Calculated properties

[PBEsol] LaNi3ZnAl (space group P2/m): conventional cell volume = 91.15 Å³, number of atoms in the cell = 6
[PBEsol] BaRhIrSn2 (space group P4/nmm): conventional cell volume (10 atoms) = 227.7 Å³
[PBEsol] GeSi7 (space group Pm): conventional cell volume = 162.5 Å³, number of atoms in the cell = 8
[PET-OMat-S (machine-learned potential)] Hf4C2N (space group F222): conventional cell volume (Z = 4) = 390.2 Å³